Simulation summary

Q: What does r2SCAN+D3(BJ) give for CdI2-type silicon disulfide (+2.25% axial strain in the [11-20] direction)?
A: The lowest optical phonon at the zone centre (negative if imaginary) is 236.3 cm⁻¹.

Task: estimate the r²SCAN result for Al3PtPd3Ge (R3).
Answer: interband ε2 (3 eV) 15 and interband ε2 (5 eV) 7.0

Task: estimate the GGA-PBEsol result for Ga2NAs (P-4m2).
Answer: lowest optical phonon at the zone centre (negative if imaginary) 59.28 cm⁻¹

Task: estimate the r²SCAN result for W3TiKSi8N16 (P63/mmc).
Answer: density 5.14 g/cm³, energy above competing phases 15 meV/atom, cohesive energy 6.10 eV/atom and states at Fermi level 0.14 per eV per atom

Task: estimate the GGA-PBEsol result for SnZnAg2STe3 (Cm).
Answer: volume 28.7 Å³ per atom

Q: What does SevenNet-l3i5 (machine-learned potential) give for ordered PbCdS0.5Se1.5 (R3m)?
A: The lowest optical phonon at the zone centre (negative if imaginary) is 23.32 cm⁻¹.

Task: estimate the r²SCAN result for RhFeGe (P-62m).
Answer: largest atomic moment 3.04 μB, magnetisation 0.83 T, size of the spin polarisation at Fermi level 62 % and lead of parallel spins over the best other order 51 meV per magnetic atom

Task: estimate the HSE result for ZnFeTa4 (P4/mmm).
Answer: density of states within about 0.2 eV of the Fermi level 0.591 states/eV per atom

Task: estimate the r2SCAN+rVV10 result for RhBa6As2I3 (C2/m).
Answer: volume 39.7 Å³ per atom

Task: estimate the r2SCAN shifted to the HSE06 gap result for X2-erbium monosilicate.
Answer: refractive index at long wavelengths 1.78, electronic permittivity 3.15, refractive index at 589 nm 1.79, birefringence at long wavelengths 0.023, birefringence at 589 nm 0.025 and Abbe number 60
Measurements on it find a refractive index of 1.825 (at 589 nm, greatest principal value).

Q: What does r²SCAN give for WNb6Ta (P4/mmm)?
A: The reflectance (450 nm) is 55 %, the reflectance (550 nm) is 53 %, the reflectance (633 nm) is 54 % and the reflectance (650 nm) is 55 %.

Task: estimate the r2SCAN shifted to the HSE06 gap result for zirconium oxide (C2/m).
Answer: onset of direct absorption at 1 per μm 6.11 eV, calculated onset above band gap 0.44 eV, onset of direct absorption at 10 per μm 6.30 eV, direct absorption at 589 nm 0.00 per μm and efficiency of an ideal solar cell 0.5 μm thick by direct absorption 0.0 %